First-principles data

With r²SCAN+U, we obtain for Mo2O5 (space group Pnna, no. 52) a bulk elastic modulus of 44 GPa.
Calculations on S on O's site in ZnInGaO4 (space group R3m) (site 3a at 0 0 0.36, in the growth that favours it most) with r²SCAN with HSE06 band edges (remark: further charges may be stable) yield a formation energy for EF in the middle of the band gap of 1.41 eV.
Calculations on a (10-11) slab of Ta3C2 (space group R-3c, no. 167) (film 6.7 angstroms in thickness) with PBEsol yield a work function φ of 3.76 eV.
With r2SCAN, we obtain for zircon-type ThGeO4 (T = 300 K) a lattice thermal conductivity κL of an individual 100 nm crystallite along the a axis of 6.5 W/m-K, a lattice thermal conductivity along the b axis within a single 100 nm grain of 6.5 W/m-K and a c-axis lattice thermal conductivity of a single 100 nm grain of 6.9 W/m-K.
Calculations on Hf3Zr7 (space group Immm, no. 71) with r2SCAN yield a volume of 23.0 Å³/atom.
Calculations on a sheet of SiTe (space group R-3m) (2 layers) with rev-vdW-DF2 yield a density of states within about 0.2 eV of the Fermi energy of 0.121 states/eV per atom.
With r2SCAN, we obtain for α-Zn2P2O7 (space group C2/c) an energy separation between the two highest valence bands of 0.05 eV.
Calculations on LaAgOS (space group P4/nmm) with r²SCAN + spin-orbit coupling yield an intrinsic a-axis thermopower at 900 K of -364 μV K⁻¹ and an undoped c-axis Seebeck coefficient at 900 K of -640 μV K⁻¹.
With r²SCAN shifted to the HSE06 gap, we obtain for FrSr2Nb3O10 (space group P4/mmm, no. 123) a direct absorption onset at α = 1 μm⁻¹ of 4.01 eV, a theoretical excess of the optical onset over the energy gap of 1.14 eV, a direct absorption onset at α = 10 μm⁻¹ of 5.00 eV, a direct absorption coefficient at 589 nm of 0.00 per μm and an ideal PCE at 0.5 μm absorber thickness (direct transitions only) of 0.0 %.
With r²SCAN+rVV10, we obtain for C17H15BrO (space group C2, no. 5) an elastic constant C11 of 23.8 GPa, an elastic constant C12 of 4.6 GPa, an elastic constant C13 of 9.8 GPa, an elastic constant C22 of 20.2 GPa, an elastic constant C23 of 6.1 GPa and an elastic constant C33 of 20.8 GPa.
Calculations on non-crystalline Ti65Al17P18 with r2SCAN (remark: a learned potential made the glass) yield a mass density of 4.29 g cm⁻³.
With HSE06, we obtain for LaCrSeO6 (space group P-31c, no. 163) a theoretical band-gap energy of 3.87 eV.
With PET-OMat-S (machine-learned potential), we obtain for CdZn3O4 (space group R-3m, no. 166) a Voigt–Reuss–Hill shear modulus of 51.12 GPa, a polycrystalline Young's modulus (Hill) of 137.8 GPa, an elastic modulus C11 of 224.5 GPa, an elastic modulus C12 of 122.0 GPa, an elastic modulus C13 of 104.1 GPa and an elastic modulus C33 of 246.7 GPa.
Calculations on BaSr2O3 (space group P-3m1, no. 164) with r2SCAN yield a highest polar LO phonon frequency of 449 cm-1.
Calculations on interstitial H in Cu2Ga2SeS3 (space group C2) with HSE06 yield a transition level ε(-/+) measured from the VBM of 1.17 eV and a transition level ε(-/+) measured down from the CBM of 0.76 eV.
With r2SCAN, we obtain for CuHgPO4 (space group C2/m) a density-of-states mass of conduction electrons of 6.5 m_e, a 300 K effective density of conduction-band states NC of 4.1e+20 per cm³, an energy separation to the next conduction band of the same spin of 0.01 eV, an effective hole mass of 4.0 m_e, a hole density-of-states effective mass of 6.1 m_e and a valence-band effective DOS at 300 K of 3.7e+20 per cm³.
Calculations on KZnAs (space group P6_3/mmc, no. 194) with r²SCAN+rVV10 and r²SCAN yield a frequency ω of the strongest infrared-active mode of 245 cm-1, an integrated intensity of the strongest infrared absorption band of 423 km/mol, a total infrared absorption intensity of 537 km/mol and a highest polar LO phonon frequency of 272 cm-1.
Calculations on Ag2AlAsSe4 (space group I-4, no. 82) with r²SCAN+rVV10 yield an EFG Vzz (Al) of 0.35 ×10²¹ V/m², a ηQ(Al) of 0.00, an absolute value of eQV_zz/h at the aluminum nucleus of 1.25 MHz, an Al NQR frequency ν_NQR (highest line) of 0.376 MHz, an EFG Vzz (As) of -0.76 ×10²¹ V/m² and a ηQ(As) of 0.00.
Calculations on Sc3Co2NiSn3 (space group P-62m, no. 189) with r2SCAN yield an elastic constant C11 of 200 GPa, an elastic constant C12 of 65.2 GPa, an elastic constant C13 of 82.1 GPa, an elastic constant C33 of 139 GPa and an elastic constant C44 of 78.2 GPa.
With r2SCAN, we obtain for Ca2ZnSi2 (space group C2/m, no. 12) an average volume of calcium atoms by Bader partitioning of 14.7 Å³, an average volume of zinc atoms by Bader partitioning of 21.3 Å³ and an average volume of silicon atoms by Bader partitioning of 30.1 Å³.
With r2SCAN, we obtain for Sr3In(BO3)3 (space group R-3) a bulk elastic modulus of 89 GPa.
With r2SCAN, we obtain for Cu7Ag (space group Cmmm) a ρλ figure of merit along the worst transport axis of 8.10 ×10⁻¹⁶ Ω m².
With r²SCAN + spin-orbit coupling, we obtain for VFe5 (space group P4/mmm, no. 123) a spin magnetization μ₀M of 1.74 T.
As measured, WO2 (P21/c) has a cohesive energy of 6.63 eV per atom (atomization enthalpy at 298 K, from measured heats, thermochemical cycle). As measured, WO2 (monoclinic, P21/c) has a density of 10.8 g/cm³ (298 K). With r2SCAN, we obtain for WO2 (space group P6_3/mmc, no. 194) (non-spin-polarized) a ρ of 9.99 g cm⁻³ and an E_coh of 6.61 eV per atom.
Calculations on CaMgP2Se6 (space group R3, no. 146) with HSE06 yield an electronic part of the relative permittivity (εel) of 5.52, an optical index n of 2.35, a birefringence magnitude of 0.347, a below-gap reflectance of 0.162 and an electronic polarisability of 36.5 Å³ per formula unit.
With PBEsol, we obtain for V2CuPtPd12 (space group I4/mmm, no. 139) a formation energy per atom of -0.19 eV per atom.
Calculations on Ba2Pt4BiSb3 (space group P-4m2, no. 115) with HSE06 yield a theoretical Eg^SOC of 0.00 eV.
Calculations on Tl2Bi2SnS6 (space group P-31m) with r²SCAN+rVV10 shifted to the HSE06 gap yield a theoretical excess of the optical onset over the energy gap of 1.16 eV, a direct absorption onset at α = 10 μm⁻¹ of 2.09 eV, a direct absorption coefficient at 589 nm of 11 per μm and an ideal PCE at 0.5 μm absorber thickness (direct transitions only) of 5.2 %.
With TM, we obtain for VZn3 (space group P6_3/mmc, no. 194) a theoretical band-gap energy of 0.00 eV.
With r2SCAN, we obtain for NdZn2 (space group Imma) a reflectivity at 450 nm of 47 %, a reflectivity at 550 nm of 53 %, a reflectivity at 633 nm of 57 % and a reflectivity at 650 nm of 57 %.
Calculations on double perovskite Sr2LuReO6 with r2SCAN yield a formation energy per atom of -2.92 eV per atom.
Calculations on HfVCSi (space group Pmn2_1, no. 31) with PBEsol yield a density of states within about 0.2 eV of the Fermi energy of 0.613 states/eV per atom, a Voigt–Reuss–Hill shear modulus of 75.83 GPa, a polycrystalline Young's modulus (Hill) of 193.8 GPa, a ν_VRH of 0.278, a polycrystalline longitudinal elastic wave velocity vl of 5.405 km/s and a S-wave velocity of the polycrystalline material of 2.997 km/s.